Computed values

[DFT-PBE] MoNbIr2O8 [Pm] (remark: doubtful; another spin order may be lower): net magnetic moment = 1.32 μB per formula unit
[r2SCAN+rVV10] Zn2OTe [I-42d]: M_tot = 0.00 μB per formula unit